When Li2CdGeS4 (space group Pmn21) (temperature: 300, bands: hse06, carriers: holes, doping: 19) is calculated with strained cells' levels (r2SCAN, without spin-orbit coupling), the valence-band deformation potential is 2.1 eV. We ran strained cells' levels (r2SCAN, without spin-orbit coupling) on half-Heusler PtScSb and found that its valence-band deformation potential is 1.9 eV.